We ran DFT (r2SCAN) on intermetallic La₃Ir₂ in R3̄c, no. 167 and found that its density of states at the Fermi energy is 0.43 per eV per atom. We ran DFT (r2SCAN) on the yttrium copper gallium germanide Y₂Cu₄GaGe₃ in P4̄m2, no. 115 and found that its real permittivity ε′ at 633 nm is 2.0 and its ε″(633 nm) is 18. We ran DFT (r2SCAN) on NaBrO₃ in P2₁3, no. 198 and found that its dimensionless Fröhlich coupling strength for electrons is 7.84, its dimensionless Fröhlich hole–phonon coupling constant is 12.7 and its effective LO phonon energy ħω_LO is 38 meV. We ran DFT (r2SCAN) on intermetallic Ba₆MgPd in Amm2, no. 38 and found that its calculated E_g is 0.00 eV. When the sodium barium tin sulfide Na₂BaSnS₄ in I4̄2m, no. 121 is calculated with r2SCAN+rVV10 shifted to the HSE06 gap, the static refractive index n(0) is 2.11, the optical permittivity ε_opt is 4.45, the real refractive index (589 nm) is 2.20, the double refraction at long wavelengths is 0.001, the double refraction for 589 nm light is 0.002 and the Abbe number V_d is 16. When valence-band holes in yttrium magnesium copper phosphide YMgCuP₂ in P3m1, no. 156 is calculated with HSE06 + spin-orbit coupling, the thermoelectric power (TEP) at 600 K with doping of 1e+18 per cubic centimetre is 520 μV K⁻¹, the thermoelectric power (TEP) at 600 K with doping of 1e+19 per cubic centimetre is 326 μV K⁻¹, the thermoelectric power (TEP) at 600 K with doping of 1e+20 per cubic centimetre is 147 μV K⁻¹ and the thermoelectric power (TEP) at 600 K with doping of 1e+21 per cubic centimetre is 54 μV K⁻¹. We ran r2SCAN + spin-orbit coupling on Sc3Ni8Pt in R3m and found that its spin magnetization is 0.12 T. When intermetallic Au₂Al in Pnma, no. 62 is calculated with DFT (r2SCAN), the shortest Au–Al bond length is 2.63 Å. When Mn2FeRu in F-43m is calculated with DFT (r2SCAN), the maximum sphere-projected spin moment is 3.72 Bohr magnetons. We ran DFT-PBEsol on InSb₂Se in P1̄, no. 2 and found that its minimum optical phonon frequency ω_min at the Γ point (imaginary modes negative) is 14.52 cm^-1. When a missing O atom in sodium lead oxide Na₄PbO₄ in P1̄, no. 2 (crystallographic site 2i, (x, y, z) = (0.01, 0.69, 0.62)) is calculated with hybrid DFT (HSE06) (remark: further charges may be stable), the (+2/+1) CTL above the VBM is 1.32 eV, the (+2/+1) CTL below the CBM is 1.50 eV, the (+1/0) CTL above the VBM is 1.55 eV and the (+1/0) CTL below the CBM is 1.26 eV. We ran DFT-PBEsol on BaMgSi in P4/nmm and found that its formation energy from the elements is -0.43 eV per atom. We ran DFT (r2SCAN) on the (100) face of monoclinic ScOF in P2₁/c, no. 14 and found that its surface IP is 7.67 eV. We ran DFT (r2SCAN) on the uranium zirconium tantalum carbide UZr₂TaC₄ in R3m, no. 160 and found that its shear modulus is 157 GPa and its Young's modulus is 382 GPa. We ran DFT (r2SCAN) on ZrNiAl5 in P4/mmm and found that its unscreened plasma frequency is 4.74 eV, its rms electron group velocity at E_F is 6.64 ×10⁵ m/s, its electrical resistivity times electron MFP is 16.3 ×10⁻¹⁶ Ω m², its ω_p,min is 3.13 eV, its largest principal value of ω_p is 5.37 eV and its ρλ product along the best axis is 13.3 ×10⁻¹⁶ Ω m². We ran DFT-PBEsol on intermetallic Ba₂AgAl in R3m, no. 160 and found that its calculated density is 4.251 g/cm³, its mean distance to the closest neighbouring atom is 3.073 Å, its a is 4.710 Å, its c-axis length is 24.98 Å and its Ag-site bond length averaged over the 3 nearest neighbours is 2.719 Å.